DFT results

Crystal & Space group & Method & Shear modulus [GPa] & Elastic modulus [GPa] \\
\hline
HfVGe & I4/mmm & DFT (r2SCAN) & 88 & 219 \\